r²SCAN+rVV10 gives VCr₂C₂ in Cmcm a unit cell volume (20 atoms) of 190.6 Å³ and a volume per atom of 9.530 Å³.
r2SCAN gives Ca2ThSi8O20 in I422 a conventional cell volume of 840.7 Å³ and a number of atoms in the cell of 62.
r2SCAN predicts that potassium tricyanomethide in P-6m2 has a volume of the conventional unit cell (8 atoms) of 96.24 Å³.
rev-vdW-DF2 gives TiPo in P6₃/mmc a unit-cell volume of 96.78 Å³ and a number of formula units Z of 2.
r²SCAN+rVV10 predicts that Cs₂NaBiI₆ in I4/m has a cell volume of 898.8 Å³ and a number of formula units Z of 2.
r2SCAN gives BaMg in Imma a cell volume V (8 atoms) of 328.6 Å³.
LDA predicts that LaGa₂ in P6/mmm has a unit-cell volume of 67.72 Å³ and a number of atoms in the cell of 3.
PBE predicts that YInTe₂ in R-3m has a cell volume V (hexagonal axes, 12 atoms) of 412.0 Å³.